CaLa2O4 in Pnma by r2SCAN → minimum La–O interatomic distance 2.28 angstrom, minimum Ca–O interatomic distance 2.29 angstrom
Ti7Br16 in P21/c by r2SCAN+U+rVV10 → minimum Ti–Br interatomic distance 2.54 angstrom
Sr3Al2NbO9 in P-3m1 by r2SCAN → minimum Al–O interatomic distance 1.91 angstrom, minimum Nb–O interatomic distance 1.98 angstrom, minimum Sr–O interatomic distance 2.69 angstrom
Cs2Cu3CoF10 in P-1 by r2SCAN+U → minimum Cu–F interatomic distance 1.86 angstrom, minimum Co–F interatomic distance 2.01 angstrom, minimum Cs–F interatomic distance 2.88 angstrom
Cs3K2NaI6 in C2/m by r2SCAN+rVV10 → minimum Na–I interatomic distance 3.33 angstrom, minimum K–I interatomic distance 3.50 angstrom, minimum Cs–I interatomic distance 3.76 angstrom
Tl2MgNp3O12 in C2/m by r2SCAN → minimum Np–O interatomic distance 1.85 angstrom, minimum Mg–O interatomic distance 2.05 angstrom, minimum Tl–O interatomic distance 2.89 angstrom
URuSb2 in P4/nmm by r2SCAN → minimum Ru–Sb interatomic distance 2.66 angstrom, nearest-neighbour Sb–Sb distance 3.11 angstrom, minimum U–Ru interatomic distance 3.14 angstrom
Ag2AuTe3 in Immm by r2SCAN → minimum Au–Te interatomic distance 2.84 angstrom, minimum Ag–Te interatomic distance 2.90 angstrom
La3Ni6Zn2 in Im-3m by r2SCAN → minimum Ni–Zn interatomic distance 2.53 angstrom, minimum La–Ni interatomic distance 2.79 angstrom
HfAu4Zn5 in P4/mmm by r2SCAN → minimum Au–Zn interatomic distance 2.69 angstrom, minimum Hf–Zn interatomic distance 2.89 angstrom
C2H2KN5O2 in P2_1/c by r2SCAN+rVV10 → minimum C–H interatomic distance 1.08 angstrom, minimum O–N interatomic distance 1.24 angstrom, minimum C–N interatomic distance 1.31 angstrom, nearest-neighbour N–N distance 1.33 angstrom, minimum K–O interatomic distance 2.75 angstrom
HfNb2Si in Cmcm by r2SCAN → minimum Nb–Si interatomic distance 2.60 angstrom, minimum Hf–Si interatomic distance 2.77 angstrom
cubic perovskite PbGeO3 by r2SCAN → minimum Ge–O interatomic distance 1.92 angstrom, minimum Pb–O interatomic distance 2.72 angstrom
Hf4Fe4Ge7 in I4/mmm by r2SCAN → minimum Fe–Ge interatomic distance 2.46 angstrom, nearest-neighbour Ge–Ge distance 2.50 angstrom, minimum Hf–Ge interatomic distance 2.71 angstrom
La6In2Sb in P-62m by r2SCAN → minimum La–In interatomic distance 3.29 angstrom, minimum La–Sb interatomic distance 3.30 angstrom
LaCo3P2 in Pmmn by r2SCAN → minimum Co–P interatomic distance 2.15 angstrom, minimum La–P interatomic distance 2.91 angstrom, minimum La–Co interatomic distance 2.93 angstrom
CdIn4Sb4S in R3m by r2SCAN+rVV10 → minimum In–S interatomic distance 2.51 angstrom, minimum Cd–S interatomic distance 2.73 angstrom, minimum Cd–Sb interatomic distance 2.77 angstrom, minimum In–Sb interatomic distance 2.79 angstrom
Pd5Au2In in I4/mmm by r2SCAN → minimum Pd–In interatomic distance 2.80 angstrom, nearest-neighbour Pd–Pd distance 2.80 angstrom, minimum Pd–Au interatomic distance 2.84 angstrom
Cu2Ag5 in C2/m by r2SCAN → nearest-neighbour Cu–Cu distance 2.47 angstrom, minimum Cu–Ag interatomic distance 2.67 angstrom, nearest-neighbour Ag–Ag distance 2.86 angstrom
YRhGa4 in Pmma by r2SCAN → minimum Rh–Ga interatomic distance 2.36 angstrom, nearest-neighbour Ga–Ga distance 2.60 angstrom, minimum Y–Rh interatomic distance 2.93 angstrom
KLiTlF5 in C2/c by r2SCAN → minimum Li–F interatomic distance 1.88 angstrom, minimum Tl–F interatomic distance 2.15 angstrom, minimum K–F interatomic distance 2.55 angstrom
LaPd9Bi2 in P4/mmm by r2SCAN → nearest-neighbour Pd–Pd distance 2.86 angstrom, minimum Pd–Bi interatomic distance 2.88 angstrom, minimum La–Pd interatomic distance 2.94 angstrom
RbKIn2O2 in Cm by r2SCAN → minimum In–O interatomic distance 2.21 angstrom, minimum K–O interatomic distance 2.76 angstrom, minimum Rb–O interatomic distance 2.86 angstrom
Sr6AuZn in I4/mmm by r2SCAN → minimum Sr–Au interatomic distance 3.34 angstrom, minimum Sr–Zn interatomic distance 3.34 angstrom, nearest-neighbour Sr–Sr distance 3.65 angstrom